formula  space group  method  result
C₁₄H₁₂CdN₆O₂S₂  P2₁/c  r2SCAN+rVV10  nearest neighbours (Cd–N) 2.32 Å
Ag₃SbTe₃  R3̄  r2SCAN+rVV10  isochoric specific heat at 298 K 0.207 J/(g K)